Computed values

According to r2SCAN, AgUS3 (space group Pnma) has a modulus of rigidity of 21 GPa and a modulus of elasticity in tension of 56 GPa.

According to r2SCAN+rVV10, La2OSe2 (space group Pnma) (at 600 K) has a lattice contribution to the thermal conductivity parallel to a of 0.58 W/mK, a κ_ph ∥ b of 1.9 W/mK and a phonon thermal conductivity parallel to c of 1.2 W/mK.

According to r2SCAN+rVV10, SrHI (space group P4/nmm) has an EFG tensor eigenvalue V_zz for Sr of 3.61 ×10²¹ V/m², an asymmetry parameter η of the Sr EFG tensor of 0.00, a Sr NQCC (absolute value) of 26.6 MHz, a highest ν_NQR(Sr) of 4.43 MHz, an EFG tensor eigenvalue V_zz for H of -0.051 ×10²¹ V/m² and an asymmetry parameter η of the H EFG tensor of 0.00.

At the LDA level, InGa5Al2O12 (space group P1) (remark: doubtful) shows a m_h* (harmonic average over directions) of 2.657 m_0.

At the r2SCAN, of the electrons alone, at long wavelengths level, W3O6(BO3)2 (space group P-3) shows a RI of 2.219 and a birefringence Δn of 0.515.

According to PBEsol+DMFT at 600 K with a fixed double counting, paramagnetic, HfTa3C4 (space group Pm-3m) has a paramagnetic DMFT band gap of 0.0 eV, a m*/m_band (DMFT) of 1.00, a γ_DMFT per f.u. of 5.6 mJ/(mol K²), a DMFT local moment μ_loc (instantaneous) of 1.617 Bohr magnetons and a long-time μ_loc (DMFT) of 0.10 Bohr magnetons.

According to r2SCAN, Pr2RuO5 (space group P4/n) has a cell volume per atom of 14.2 Å³ per atom.

According to r2SCAN+SOC, RhGa3 (space group P4_2/mnm) (remark: The undoped crystal's own electrons and holes change the coefficient by 10 μV/K or more up to 10²¹ per cm³ at 300 K, up to 10²¹ at 600 K and up to 10²¹ at 900 K, and the second set's often at heavier doping and lower temperature too. Those values, of which some even have their sign reversed, hang on the overlap, and on giving electrons and holes the same relaxation time. HSE06 gives these bands no gap) has a σ_aa/τ at zero doping and T = 300 K of 46 ×10¹⁸ per Ω m s, a σ_aa/τ at zero doping and T = 600 K of 50 ×10¹⁸ per Ω m s, a σ_aa/τ at zero doping and T = 900 K of 55 ×10¹⁸ per Ω m s, an intrinsic c-axis conductivity per unit relaxation time (σ_c/τ) at room temperature of 100 ×10¹⁸ per Ω m s, an intrinsic c-axis conductivity per unit relaxation time (σ_c/τ) at T = 600 K of 110 ×10¹⁸ per Ω m s and an intrinsic c-axis conductivity per unit relaxation time (σ_c/τ) at T = 900 K of 120 ×10¹⁸ per Ω m s.

According to r2SCAN with the coupling to phonons, RaThAuHgPb2 (space group P3m1) has a γ (r2SCAN) of 7.14 mJ/(mol K²).

According to r2SCAN, Ca3Ga3TaSi2O14 (space group P321) has a band center of the strongest IR absorption of 600 1/cm, an I_IR of the strongest band of 2883 km/mol, a ΣI_IR of 16683 km/mol and a highest polar longitudinal optical phonon frequency of 1038 1/cm.

At the r2SCAN level, SrPd4Bi2 (space group P4_2/mnm) shows a density of states at the Fermi level of 0.41 per eV per atom.

According to r2SCAN, Nb3MnGa2C2 (space group P3m1) has a 4d-projected local density of states at the Fermi level per eV per niobium atom of 0.61, a 3d-projected local density of states at the Fermi level per eV per manganese atom of 0.57, a 4s-projected local density of states at the Fermi level per eV per gallium atom of 0.007, a 4p-projected local density of states at the Fermi level per eV per gallium atom of 0.13 and a 2p-projected local density of states at the Fermi level per eV per carbon atom of 0.060.

According to r2SCAN, Cu2HgPbS4 (space group I-42m) (P = 3 GPa) has a lattice constant a of 5.549 Å, a c-axis length of 11.06 Å, a theoretical density of 6.465 g/cm³, a mean nearest-neighbor separation of 2.338 Å, a minimum first-shell distance around S of 2.266 Å and a maximum first-shell S–neighbour separation r_max of 2.567 Å.

According to r2SCAN, Sc6RuBi2 (space group P-62m) has a L* value of 69, a CIELAB red-green coordinate a* of 1, a b* value of -8 and a CIELAB chroma C* of 8.

At the r2SCAN level, Y6ZnSe3S2 (space group C2/m) shows an Y 4d electron count per atom (filled states) of 2.2, a Zn 3d electron count per atom (filled states) of 9.9, a centroid of the occupied Zn 3d PDOS (E_F = 0) of -7.29 eV, a Se 4p electron count per atom (filled states) of 4.6, a centroid of the occupied Se 4p PDOS (E_F = 0) of -4.86 eV and a S 3p electron count per atom (filled states) of 4.7.

According to r2SCAN+U, Mg(VO)2(PO4)2 (space group C2) has a d_NN(P–O) of 1.52 Å, a d_NN(V–O) of 1.60 Å and a d_NN(Mg–O) of 2.03 Å.

At the r2SCAN level, Lu3InS6 (space group R3) (lattice fixed to that of Y3InS6) shows an ε_s of 18.9.

According to HSE06, K3Pt2O4 (space group Cmcm) has a calculated band gap E_g of 0.79 eV.

At the DFT (r2SCAN) level, AlMoO4 (space group Cmmm) (start: r²SCAN) shows a starting DFT (r2SCAN) gap for G0W0 of 0.56 eV.

At the r2SCAN level, Pd8InSn2 (space group C2/m) shows a density of states at the Fermi level of 0.43 per eV per atom.

At the r2SCAN with HSE06 band edges level, Lu5Si3 deposited on Si(100), with Li segregation (remark: this method failed its lab check) shows an electron Schottky barrier of 0.20 eV and a hole Schottky barrier of 0.92 eV.

According to r2SCAN shifted to the HSE06 gap, Rb3KMg2Sn2 (space group Pm) has a 589 nm refractive index along an indicatrix axis inclined at 50° to a of 3.78, a n (λ = 589 nm, E at 36° to c) of 2.28 and a refractive index at 589 nm for light polarized along b of 3.85.

At the r2SCAN level, Fe7Co (space group Im-3m) shows a free-carrier plasma frequency of 6.13 eV, a r.m.s. Fermi speed of 4.65 ×10⁵ m/s, a ρλ of 8.59 ×10⁻¹⁶ Ω m² and a spin polarization P of the electric current of 58 %.

At the r2SCAN level, Zr2MnZn6 (space group P-3m1) shows a Zr 4d electron count per atom (filled states) of 3.6, a centroid of the occupied Zr 4d PDOS (E_F = 0) of -1.59 eV, a Mn 3d electron count per atom (filled states) of 5.7, a centroid of the occupied Mn 3d PDOS (E_F = 0) of -2.80 eV, a Zn 3d electron count per atom (filled states) of 9.9 and a centroid of the occupied Zn 3d PDOS (E_F = 0) of -7.40 eV.

At the r2SCAN level, PtCuZn (space group Imm2) shows a Pt 5d electron count per atom (filled states) of 9.3, a centroid of the occupied Pt 5d PDOS (E_F = 0) of -3.32 eV, a Cu 3d electron count per atom (filled states) of 9.8, a centroid of the occupied Cu 3d PDOS (E_F = 0) of -2.75 eV, a Zn 3d electron count per atom (filled states) of 10 and a centroid of the occupied Zn 3d PDOS (E_F = 0) of -7.49 eV.

At the r2SCAN with HSE06 band edges level, a native S interstitial in wurtzite ZnS (space group P6_3mc) (under the most favorable growth conditions for the defect) shows a defect formation enthalpy with the Fermi energy at midgap of 2.24 eV.

According to r2SCAN+rVV10, Ce3MnBi5 (space group P63/mcm) has a local magnetic moment on Ce of 0.98 Bohr magnetons and a local magnetic moment on Mn of 4.15 Bohr magnetons.

At the r2SCAN+rVV10 with HSE06 band edges level, cubic CdTe(111)A on top of hexagonal MoTe2(0001), lattice match 2 shows a valence-band offset (CdTe minus MoTe2) of 0.297 eV and a conduction-band offset (CdTe minus MoTe2) of 0.380 eV. Experimentally, the interface of MoTe2 with CdTe (zincblende) has a valence band offset of 0.03 eV (MoTe2's edge is the higher, textured CdTe(111) film on MoTe2(0001), photoemission).

At the r2SCAN+rVV10 level, Ni3PtSe8 (space group R-3m) shows a bulk modulus B_0 of 47 GPa.

According to r2SCAN, BaBi2Ta2O9 (space group I4/mmm) has a net spin moment of 0.00 Bohr magnetons per atom.

According to HSE06, TiWSi2 (space group Pmn21) (remark: doubtful: the average over energy may be far from the value at the Fermi level itself, and can even change the other way) has an electronic density of states near the Fermi level (within about 0.2 eV) of 0.234 states/eV per atom.

At the r2SCAN+rVV10 level, VPt8 (space group I4/mmm) (remark: the magnetic order is undecided) shows a net spin moment of 0.01 Bohr magnetons per atom.